{"formula": "calcium scandium sulfide (Ca₃Sc₂S₅)", "sg": "#166", "xc": "r2SCAN+rVV10", "net spin moment [μB per atom]": 0.0}